Formula  Space group  Case  Functional  Remark  κ_lat along the b axis at room temperature from the phonon Boltzmann equation with a machine-learned potential [W/m-K]  κL along c at room temperature (MLIP-BTE) [W/m-K]  Mean LTC in 20 nm grains at room temperature from Boltzmann transport calculations using a machine-learned force field [W/m-K]
AuCrO4  P-1  temperature: 300, grain: 20  Boltzmann equation in PET-OMat, on a structure that the potential relaxed and DFT didn't  without scattering by spins  7.00  5.94  2.43